AcNpHfO6 (P-31c)
functional: r2SCAN+U
6d-projected electron count per Ac site in the occupied bands: 0.9
centroid of the occupied Ac 6d PDOS (E_VBM = 0): -3.64 eV
5f-projected electron count per Ac site in the occupied bands: 0.4
centroid of the occupied Ac 5f PDOS (E_VBM = 0): -2.94 eV
6d-projected electron count per Np site in the occupied bands: 1.5
centroid of the occupied Np 6d PDOS (E_VBM = 0): -4.14 eV

Zr6TaZn5 (Immm)
functional: r2SCAN
4d-projected electron count per Zr site in the occupied bands: 3.4
zirconium 4d band centre (filled states only, Fermi level at zero): -1.50 eV
5d-projected electron count per Ta site in the occupied bands: 4.3
tantalum 5d band centre (filled states only, Fermi level at zero): -1.08 eV
3d-projected electron count per Zn site in the occupied bands: 9.9
zinc 3d band centre (filled states only, Fermi level at zero): -7.07 eV

LiBC4O8 (Pnma)
functional: r2SCAN
2p-projected electron count per B site in the occupied bands: 1.1
centroid of the occupied B 2p PDOS (E_VBM = 0): -7.40 eV
2p-projected electron count per C site in the occupied bands: 1.9
centroid of the occupied C 2p PDOS (E_VBM = 0): -6.55 eV
2p-projected electron count per O site in the occupied bands: 4.6
centroid of the occupied O 2p PDOS (E_VBM = 0): -3.73 eV

Rb3CmAt6 (C2)
functional: r2SCAN+rVV10
4p-projected electron count per Rb site in the occupied bands: 6.0
centroid of the occupied Rb 4p PDOS (E_VBM = 0): -10.17 eV
number of electrons in occupied 6d states per curium atom: 1.8
occupied Cm 6d band center relative to the VBM: -2.12 eV
number of electrons in occupied 5f states per curium atom: 7.1
occupied Cm 5f band center relative to the VBM: -2.74 eV

MnCr2GeTe6 (R3)
functional: r2SCAN+rVV10
3d-projected electron count per Mn site in the occupied bands: 5.5
manganese 3d band centre (filled states only, Fermi level at zero): -3.53 eV
3d-projected electron count per Cr site in the occupied bands: 4.9
chromium 3d band centre (filled states only, Fermi level at zero): -2.33 eV
4s-projected electron count per Ge site in the occupied bands: 1.7
germanium 4s band centre (filled states only, Fermi level at zero): -7.78 eV

C8H24N4P4 (I41/a)
functional: r2SCAN+rVV10
2p-projected electron count per C site in the occupied bands: 3.6
centroid of the occupied C 2p PDOS (E_VBM = 0): -4.87 eV
1s-projected electron count per H site in the occupied bands: 0.6
centroid of the occupied H 1s PDOS (E_VBM = 0): -5.02 eV
3p-projected electron count per P site in the occupied bands: 1.6
centroid of the occupied P 3p PDOS (E_VBM = 0): -5.18 eV

Y8AsP3Te3 (R-3m)
functional: r2SCAN+rVV10
4d-projected electron count per Y site in the occupied bands: 2.1
4s-projected electron count per As site in the occupied bands: 1.5
arsenic 4s band centre (filled states only, Fermi level at zero): -11.18 eV
4p-projected electron count per As site in the occupied bands: 3.9
arsenic 4p band centre (filled states only, Fermi level at zero): -3.06 eV
3p-projected electron count per P site in the occupied bands: 3.9

HfPt9Al2 (P4/mmm)
functional: r2SCAN
5d-projected electron count per Hf site in the occupied bands: 2.9
hafnium 5d band centre (filled states only, Fermi level at zero): -3.87 eV
5d-projected electron count per Pt site in the occupied bands: 8.9
platinum 5d band centre (filled states only, Fermi level at zero): -3.63 eV
3p-projected electron count per Al site in the occupied bands: 2.1
aluminum 3p band centre (filled states only, Fermi level at zero): -5.03 eV

Ba2BiAlO6 (Fm-3m)
functional: r2SCAN
3p-projected electron count per Al site in the occupied bands: 0.7
centroid of the occupied Al 3p PDOS (E_VBM = 0): -3.86 eV
2p-projected electron count per O site in the occupied bands: 5.2
centroid of the occupied O 2p PDOS (E_VBM = 0): -1.81 eV

Li2La2Ti3O10 (I4/mmm)
functional: r2SCAN
2p-projected electron count per O site in the occupied bands: 4.9
centroid of the occupied O 2p PDOS (E_VBM = 0): -2.09 eV

Sc4Ni2Ga5 (P2/m)
functional: r2SCAN
3d-projected electron count per Sc site in the occupied bands: 1.9
scandium 3d band centre (filled states only, Fermi level at zero): -2.02 eV
3d-projected electron count per Ni site in the occupied bands: 8.8
nickel 3d band centre (filled states only, Fermi level at zero): -2.17 eV
4s-projected electron count per Ga site in the occupied bands: 1.2
gallium 4s band centre (filled states only, Fermi level at zero): -6.45 eV

Pd5TlSb (P4/mmm)
functional: r2SCAN
5s-projected electron count per Sb site in the occupied bands: 1.5
antimony 5s band centre (filled states only, Fermi level at zero): -10.59 eV
5p-projected electron count per Sb site in the occupied bands: 3.3
antimony 5p band centre (filled states only, Fermi level at zero): -4.30 eV

Fr3Hg2F9 (P-3m1)
functional: r2SCAN
5d-projected electron count per Hg site in the occupied bands: 9.6
centroid of the occupied Hg 5d PDOS (E_VBM = 0): -5.15 eV
2p-projected electron count per F site in the occupied bands: 5.7
centroid of the occupied F 2p PDOS (E_VBM = 0): -2.19 eV

ZnGa3ON3 (P1)
functional: r2SCAN
3d-projected electron count per Zn site in the occupied bands: 9.9
zinc 3d band centre (filled states only, Fermi level at zero): -6.21 eV
4s-projected electron count per Ga site in the occupied bands: 0.7
gallium 4s band centre (filled states only, Fermi level at zero): -7.73 eV
4p-projected electron count per Ga site in the occupied bands: 0.9
gallium 4p band centre (filled states only, Fermi level at zero): -5.02 eV

C15H6F4INO (P21)
functional: r2SCAN+rVV10
2p-projected electron count per N site in the occupied bands: 3.3
centroid of the occupied N 2p PDOS (E_VBM = 0): -4.30 eV
5p-projected electron count per I site in the occupied bands: 4.9
centroid of the occupied I 5p PDOS (E_VBM = 0): -1.70 eV
2p-projected electron count per F site in the occupied bands: 5.1
centroid of the occupied F 2p PDOS (E_VBM = 0): -6.70 eV

SrRuIrGa2 (I-4m2)
functional: r2SCAN
4p-projected electron count per Ga site in the occupied bands: 2.3
gallium 4p band centre (filled states only, Fermi level at zero): -2.50 eV

Co5IrPt6 (Immm)
functional: r2SCAN
3d-projected electron count per Co site in the occupied bands: 7.6
cobalt 3d band centre (filled states only, Fermi level at zero): -2.82 eV
5d-projected electron count per Ir site in the occupied bands: 8.0
iridium 5d band centre (filled states only, Fermi level at zero): -3.22 eV
5d-projected electron count per Pt site in the occupied bands: 9.0
platinum 5d band centre (filled states only, Fermi level at zero): -3.84 eV

BaZnSiO4 (Cm)
functional: r2SCAN
2p-projected electron count per O site in the occupied bands: 5.3
centroid of the occupied O 2p PDOS (E_VBM = 0): -2.31 eV

SrIr4In2Ge4 (I-42m)
functional: r2SCAN
4s-projected electron count per Ge site in the occupied bands: 1.4
centroid of the occupied Ge 4s PDOS (E_VBM = 0): -9.06 eV
4p-projected electron count per Ge site in the occupied bands: 2.8
centroid of the occupied Ge 4p PDOS (E_VBM = 0): -3.72 eV

Ba2Ag2Au3 (Cmcm)
functional: r2SCAN
5p-projected electron count per Ba site in the occupied bands: 6.0
barium 5p band centre (filled states only, Fermi level at zero): -14.00 eV
4d-projected electron count per Ag site in the occupied bands: 9.9
silver 4d band centre (filled states only, Fermi level at zero): -4.64 eV
5d-projected electron count per Au site in the occupied bands: 9.8
gold 5d band centre (filled states only, Fermi level at zero): -4.46 eV

MgFeIn4 (Pmma)
functional: r2SCAN
3d-projected electron count per Fe site in the occupied bands: 6.8
iron 3d band centre (filled states only, Fermi level at zero): -2.38 eV
5s-projected electron count per In site in the occupied bands: 1.2
indium 5s band centre (filled states only, Fermi level at zero): -5.49 eV
5p-projected electron count per In site in the occupied bands: 2.2
indium 5p band centre (filled states only, Fermi level at zero): -3.38 eV

LiCeBi2 (P4/nmm)
functional: r2SCAN+rVV10
5d-projected electron count per Ce site in the occupied bands: 2.1
4f-projected electron count per Ce site in the occupied bands: 1.2
cerium 4f band centre (filled states only, Fermi level at zero): -0.30 eV
6s-projected electron count per Bi site in the occupied bands: 1.7
bismuth 6s band centre (filled states only, Fermi level at zero): -10.43 eV
6p-projected electron count per Bi site in the occupied bands: 3.6

CrMnRhGa (F-43m)
functional: r2SCAN
4s-projected electron count per Ga site in the occupied bands: 1.2
gallium 4s band centre (filled states only, Fermi level at zero): -7.35 eV
4p-projected electron count per Ga site in the occupied bands: 2.6
gallium 4p band centre (filled states only, Fermi level at zero): -3.63 eV

La4AuIn12 (Im-3m)
functional: r2SCAN
5s-projected electron count per In site in the occupied bands: 1.1
indium 5s band centre (filled states only, Fermi level at zero): -5.47 eV
5p-projected electron count per In site in the occupied bands: 1.9
indium 5p band centre (filled states only, Fermi level at zero): -2.84 eV

Cs2Ce2ScS6 (C2/m)
functional: r2SCAN+rVV10
3p-projected electron count per S site in the occupied bands: 4.8
sulfur 3p band centre (filled states only, Fermi level at zero): -2.48 eV

C12H16Cl3N8Rh (P-1)
functional: r2SCAN+rVV10
4d-projected electron count per Rh site in the occupied bands: 7.5
centroid of the occupied Rh 4d PDOS (E_VBM = 0): -2.27 eV
2p-projected electron count per C site in the occupied bands: 2.8
centroid of the occupied C 2p PDOS (E_VBM = 0): -4.79 eV
2p-projected electron count per N site in the occupied bands: 3.3
centroid of the occupied N 2p PDOS (E_VBM = 0): -5.80 eV

AcNiGa2 (Cmmm)
functional: r2SCAN
4s-projected electron count per Ga site in the occupied bands: 1.1
gallium 4s band centre (filled states only, Fermi level at zero): -6.39 eV
4p-projected electron count per Ga site in the occupied bands: 2.2
gallium 4p band centre (filled states only, Fermi level at zero): -2.62 eV

Fe(CO3)(SO4) (P-1)
functional: r2SCAN+U+rVV10
3d-projected electron count per Fe site in the occupied bands: 5.6
centroid of the occupied Fe 3d PDOS (E_VBM = 0): -5.65 eV
2p-projected electron count per C site in the occupied bands: 1.3
centroid of the occupied C 2p PDOS (E_VBM = 0): -5.14 eV
3p-projected electron count per S site in the occupied bands: 1.2
centroid of the occupied S 3p PDOS (E_VBM = 0): -6.40 eV

Ba3WO5I2 (Cmcm)
functional: r2SCAN
5p-projected electron count per I site in the occupied bands: 5.7
centroid of the occupied I 5p PDOS (E_VBM = 0): -0.98 eV

Cu2RhTeO6 (P-1)
functional: r2SCAN+U
5p-projected electron count per Te site in the occupied bands: 1.3
centroid of the occupied Te 5p PDOS (E_VBM = 0): -6.62 eV
2p-projected electron count per O site in the occupied bands: 5.0
centroid of the occupied O 2p PDOS (E_VBM = 0): -4.30 eV

BaCuPuO5 (C2/c)
functional: r2SCAN+U
5f-projected electron count per Pu site in the occupied bands: 4.7
centroid of the occupied Pu 5f PDOS (E_VBM = 0): -2.13 eV
2p-projected electron count per O site in the occupied bands: 4.8
centroid of the occupied O 2p PDOS (E_VBM = 0): -2.84 eV

Cu3Ta14S24 (P1)
functional: r2SCAN
3d-projected electron count per Cu site in the occupied bands: 9.7
copper 3d band centre (filled states only, Fermi level at zero): -2.59 eV
5d-projected electron count per Ta site in the occupied bands: 4.0
3p-projected electron count per S site in the occupied bands: 4.5
sulfur 3p band centre (filled states only, Fermi level at zero): -4.36 eV